When ordered In0.5Ga0.25Al0.25Sb in Fmm2 ((001) biaxial strain, ε = -0.75%) is calculated with DFT-PBE, the E(ε) − E(0) is 0.636 meV atom⁻¹ and the average in-plane stress (σ_xx + σ_yy)/2 (tensile > 0) is -0.429 GPa.

When wurtzite SiC ((11-20) biaxial strain, ε = +1.6%) is calculated with MEAM (force field), the E(ε) − E(0) is 8.405 meV atom⁻¹ and the average in-plane stress (σ_xx + σ_yy)/2 (tensile > 0) is 7.942 GPa.

We ran Tersoff (force field) on ordered Ge0.75Si0.25 in P-4m2 (+3% axial strain in the [001] direction) and found that its E(ε) − E(0) is 6.836 meV atom⁻¹ and its tension-positive uniaxial stress is 3.348 GPa.

We ran Vashishta (force field) on zincblende InP in F-43m ((111) biaxial strain, ε = +2%) and found that its E(ε) − E(0) is 7.960 meV atom⁻¹ and its average in-plane stress (σ_xx + σ_yy)/2 (tensile > 0) is 2.453 GPa.

When SiO2 in C2 ((001) biaxial strain, ε = +2%) is calculated with non-SCC DFTB (tight binding), the E(ε) − E(0) is 5.061 meV atom⁻¹ and the average in-plane stress (σ_xx + σ_yy)/2 (tensile > 0) is 2.503 GPa.

We ran DFT-r2SCAN on tetragonal PtS (-4.5% equibiaxial strain in (001), other strain components zero) and found that its E(ε) − E(0) is 72.06 meV atom⁻¹ and its average in-plane stress (σ_xx + σ_yy)/2 (tensile > 0) is -15.07 GPa.

When SnSiO4 in P-421m (+1.5% biaxial strain in the (001) plane, other dimensions held) is calculated with rigid-ion Morse (force field), the E(ε) − E(0) is 7.188 meV atom⁻¹ and the average in-plane stress (σ_xx + σ_yy)/2 (tensile > 0) is 7.136 GPa.

We ran optB88-vdW on HfSiC2 in R3m (+2% uniaxial strain along [0001]) and found that its E(ε) − E(0) is 5.186 meV atom⁻¹ and its tension-positive uniaxial stress is 6.357 GPa.